trigonal CdMgS₂ in P3m1, no. 156 was studied in GGA-PBEsol, where its volume of the conventional unit cell equals 94.76 Å³ and its number of formula units Z equals 1. Within r2SCAN+SOC, eta-Ti₃N₂ is found to have a volume of the conventional unit cell (hexagonal axes) of 167.2 Å³ and a number of atoms in the cell of 15.